Calculations on a tetragonal SnO2 (100)/trigonal ThCu2P2 (10-11) heterostructure with r2SCAN+rVV10 with HSE06 band edges yield a ΔEv (film relative to the substrate) of -3.09 eV and a ΔEc (film relative to the substrate) of -0.59 eV.